Simulation summary

DFT-r2SCAN run on Sr3Au4Al4 [I-43m] finished: field gradient Vzz (Sr) = -6.25 ×10²¹ V/m², field gradient's asymmetry (Sr) = 0.00, quadrupole coupling size (Sr) = 46.1 MHz, highest NQR line (Sr) = 7.68 MHz, field gradient Vzz (Al) = -0.62 ×10²¹ V/m², field gradient's asymmetry (Al) = 0.00
DFT-r2SCAN run on Ga27As25N2 [P1] finished: mean Bader basin volume (Ga) = 16.0 Å³, mean Bader basin volume (As) = 28.2 Å³, mean Bader basin volume (N) = 16.2 Å³
DFT-r2SCAN run on marcasite-type ruthenium ditelluride [Pnnm] finished: specific heat at 300 K = 0.201 J/(g K)
DFT-r2SCAN run on Bi6SeO12 [R-3] finished: energy above hull = 103 meV/atom, cohesive energy = 3.77 eV/atom, density = 8.81 g/cm³, formation energy with spin-orbit coupling = -0.970 eV/atom